CoAuF₅ (C2/c); r2SCAN+U shifted to the HSE06 gap; calculated absorption onset energy minus bandgap: 0.06 eV; direct absorption onset at α = 10 μm⁻¹: 2.23 eV; α_dir(589 nm): 0.00 per μm; limiting efficiency of a 0.5-micrometre-thick solar cell based on the direct absorption spectrum: 18.1 %